Task: estimate the DFT (PBEsol) result for BiCa2I (Imma).
Answer: average volume per atom 33.7 Å^3/atom

Q: What does hybrid DFT (HSE06) give for Al4GaAsSb4 (R3m) (+3% equibiaxial strain in (0001), other strain components zero)?
A: The strain-induced change in total energy is 20.99 meV/atom and the avg. in-plane stress (+ = tension) is 3.733 GPa.